DFT results

* NiLa (Cmcm, orthorhombic): PBE total magnetic moment 0.00 μB per formula unit
* Ba2Mg3Zn (R-3m): r²SCAN+rVV10 magnetic moment 0.00 μB per formula unit
* In<sub>4</sub>Ir<sub>4</sub>Eu<sub>3</sub> (I-43m, cubic): PBE+U (remark: another spin order may be lower) total magnetization 21.44 μB per formula unit
* MoNbN<sub>3</sub> (Cmcm, orthorhombic): r²SCAN total magnetic moment 0.00 μB per formula unit
* In<sub>2</sub>Au<sub>3</sub>Ti (P4/mmm, tetragonal): TM (remark: another spin order may be lower) M<sub>tot</sub> per f.u. 0.87 μB
* FeCu<sub>4</sub>Si<sub>2</sub>S<sub>7</sub> (C2, monoclinic): HSE06 (remark: not the ground state) total magnetic moment per formula unit 4.00 μB
* ullmannite-type PdSbS: r²SCAN magnetic moment 0.00 μB/formula unit
* VNi5As (P4/mmm): r²SCAN (remark: another spin order may be lower) net magnetic moment 1.35 μB per formula unit